Computed values

According to r²SCAN, orthorhombic barium lanthanum oxide Ba2La2O5 (Pnma, no. 62) has a formation enthalpy of -3.2 eV per atom.

At the r²SCAN level, wurtsalt ZnZrN2 (P3m1, no. 156) ((0001) plane strained biaxially by -1.5%) shows an average volume per atom of 12 Å^3/atom.

According to r2SCAN+rVV10, tetragonal vanadium monotelluride (VTe) (P4/nmm, no. 129) has a principal component of the electric field gradient at the vanadium site of -2.54 ×10²¹ V/m², an EFG asymmetry parameter η at the V site of 0.55, an unsigned quadrupole coupling constant (QCC) of V of 3.19 MHz, a highest zero-field quadrupole resonance frequency of the V nuclei of 0.662 MHz, a principal component of the electric field gradient at the tellurium site of -7.85 ×10²¹ V/m² and an EFG asymmetry parameter η at the Te site of 0.78.

At the r2SCAN+U shifted to the HSE06 gap level, tetragonal zirconium vanadium oxide ZrVO4 (I41md, no. 109) shows a static index of refraction (electronic only) of 2.42, a high-frequency dielectric constant of 5.87, an index of refraction at 589 nm of 2.76, a long-wavelength birefringence of 0.114, a Δn(589 nm) of 0.053 and a direct-transition absorption onset at α = 1 × 10⁴ cm⁻¹ of 2.26 eV.